Computed values

formula  symmetry  theory  result
rhombohedral CuAl31O48  R3, No. 146  r²SCAN  volume of the unit cell (hexagonal axes, 240 atoms) 2047 Å³
hexagonal Mg3Y3RhAgAu  P-6, No. 174  PET-MAD-S 1.6 (machine-learned potential)  volume of the unit cell (9 atoms) 202.6 Å³; volume per atom 22.51 Å³